SrHF (F-43m, #216) / r2SCAN+rVV10 / total magnetic moment: 0.00 μB/formula unit
OsLaH6 (R-3m, #166) / HSE06 / net magnetic moment: 1.00 μB/formula unit
SnNb2O6 (C2/c) / HSE06 / magnetic moment: 0.00 μB per formula unit
LuCo3P2 (Pmmn) / r²SCAN / total magnetic moment: 1.08 μB/formula unit
Ce15B8N25 (R-3c, #167) / BLYP / total spin moment: 8.84 μB/formula unit
Ga2Au3Ca2 (Cmcm, #63) / r²SCAN / total magnetic moment: 0.00 μB/formula unit
NiRuCo2 (P-6m2, #187) / RPBE (remark: not the ground state) / total magnetic moment: 3.75 μB per formula unit
Fe5Si2B (I4/mcm, #140) / r²SCAN / net magnetic moment: 0.00 μB per formula unit
TaBi7Si8O28 (P1, #1) / r²SCAN / magnetic moment per formula unit: 0.00 μB
Zn4Au5Pd2Sc3 (R-3m, #166) / r²SCAN / magnetic moment per formula unit: 0.00 μB
AgFe2Se2 (I4/mmm, #139) / HSE06 (remark: another spin order may be lower) / magnetic moment per formula unit: 6.17 μB
EuGeP2 (P3m1) / PBEsol (remark: another spin order may be lower) / total magnetic moment: 6.79 μB/formula unit
Nb33B6N14 (P321, #150) / PBEsol / magnetic moment: 0.00 μB/formula unit
cubic SnK2Br6 / r²SCAN / total spin moment: 0.00 μB per formula unit
ZrZnBa2S5 (Pnma, #62) / r²SCAN / total magnetic moment per formula unit: 0.00 μB
Rb4BaV5O15 (C2/m) / PBE+U (remark: another spin order may be lower) / magnetic moment: 1.0 μB/formula unit
InVO5P (P-1, #2) / r2SCAN+U / magnetic moment: 0.00 μB/formula unit
Li5Mg3Pd5Ge5 (R3m) / r²SCAN / magnetic moment: 0.00 μB/formula unit
Nb6NaGe6Sb6 (P4/nmm, #129) / r2SCAN+rVV10 / net moment: 0.00 μB per formula unit
Ni3Gd5 (P63/mcm, #193) / r²SCAN / total spin moment: 38.63 μB/formula unit
Pb3(BO3)F3 (P1) / r²SCAN / total spin moment: 0.00 μB per formula unit
GeSb2Br2 (P-3m1, #164) / r2SCAN+rVV10 / magnetic moment: 0.00 μB/formula unit
CeLa2Rb3Te6 (C2/m, #12) / r2SCAN+rVV10 / net moment: 1.00 μB per formula unit
CrRb2Se2 (Ibam, #72) / r2SCAN+rVV10 / total magnetic moment per formula unit: 0.00 μB
Nd10SiO4(AsO4)9 (I-4) / r²SCAN (remark: 4f moments left out; the magnetic order is undecided) / net moment: 1.00 μB/formula unit
Be2SiO4 (I-42d, #122) / r²SCAN / net magnetic moment: 0.00 μB/formula unit
Bi2Ba5O9Cl2 (R32, #155) / r²SCAN / magnetic moment: 0.00 μB per formula unit
RuY2LiO6 (C2/m, #12) / HSE06 (remark: another spin order may be lower) / total magnetic moment: 3.0 μB per formula unit
Sc3CoNi2 (P4/mmm) / HSE06 / magnetic moment per formula unit: 1.66 μB
Fe4Ti3Si (Im-3m, #229) / r²SCAN / magnetic moment: 0.00 μB per formula unit
BiAgTe2 (R-3m, #166) / r²SCAN / magnetic moment: 0.00 μB per formula unit
SnPt2Mg2Si (Pmc21, #26) / r²SCAN / net moment: 0.00 μB per formula unit